CaCu3(P2O7)2 (P21/c, monoclinic) by r2SCAN → cell volume (Z = 2) 492.8 Å³
VAl2 (P6/mmm, hexagonal) by LDA → unit cell volume 41.98 Å³, number of formula units Z 1, volume per atom 13.99 Å³
Cu2MgCl4 (Ama2, orthorhombic) by PET-OMat-S+D3(BJ) (machine-learned potential) → cell volume V (Z = 4) 596.7 Å³
ScSbS3 (P21/m, monoclinic) by r²SCAN+D3(BJ) → cell volume V (Z = 2) 230.7 Å³
AgBiO2 (P4mm, tetragonal) by PBE+D3(BJ) → unit cell volume 60.63 Å³, number of formula units Z 1
Ba2PtZn (Amm2, orthorhombic) by r²SCAN+SOC → conventional cell volume (8 atoms) 262.5 Å³, volume per atom 32.81 Å³
Li2MgThTe4 (P2/m, monoclinic) by CAM-B3LYP → unit cell volume (Z = 1) 234.7 Å³
ordered In2Se2.5S0.5 (I-4m2, tetragonal) by r2SCAN → volume of the conventional unit cell 2148 Å³, number of atoms in the cell 80, volume per atom 26.85 Å³
Cs2CuNbSe4 (Fddd, orthorhombic) by BEEF-vdW → cell volume V 2340 Å³, number of atoms in the cell 64
LiTm2PS2 (R3m) by r2SCAN → cell volume V (hexagonal axes) 389.5 Å³, number of atoms in the cell 18, volume per atom 21.64 Å³
KCO (I4/mmm, tetragonal) by HSE06 → volume of the conventional unit cell 200.7 Å³, number of formula units Z 4
brookite (TiO2) by PET-OMat-S+D3(BJ) (machine-learned potential) → unit-cell volume (24 atoms) 259.8 Å³
monoclinic Cu2SnS3 by HSE06 → unit cell volume (Z = 4) 488.4 Å³
Hf3SiO8 (P-43m, cubic) by SOGGA11 → cell volume V (Z = 1) 125.0 Å³
Ag2CdSiSe2Te2 (Pc, monoclinic) by PBEsol → unit-cell volume 442.1 Å³, number of formula units Z 2, volume per atom 27.63 Å³
Ti2BN (Cmcm, orthorhombic) by r2SCAN → unit cell volume (Z = 4) 161.4 Å³
YAu4In (Cmmm, orthorhombic) by r²SCAN+SOC → volume of the conventional unit cell 235.3 Å³, number of formula units Z 2
RbCsO6 (Cmmm, orthorhombic) by PBEsol → unit cell volume 309.7 Å³, number of formula units Z 2
AlB4N5 (Imm2, orthorhombic) by r2SCAN → unit-cell volume (Z = 2) 134.2 Å³, volume per atom 6.712 Å³
ordered Ta0.5Nb0.5Mo2 (P-3m1, trigonal) by r2SCAN → volume of the unit cell 97.88 Å³, number of atoms in the cell 6
LaGaTe3 (P3m1) by PBE+D3(BJ) → volume of the unit cell (Z = 1) 172.4 Å³
Pd3TlInS2 (R-3m) by r2SCAN → unit cell volume (hexagonal axes, 21 atoms) 412.6 Å³
Zn4SeTe3 (R3m, rhombohedral) by PET-MAD-S 1.6 (machine-learned potential) → volume of the unit cell (hexagonal axes) 649.6 Å³, number of formula units Z 3
Sr5O2(AsO3)(AsO4) (P21, monoclinic) by HSE06 → unit-cell volume 1100 Å³, number of formula units Z 4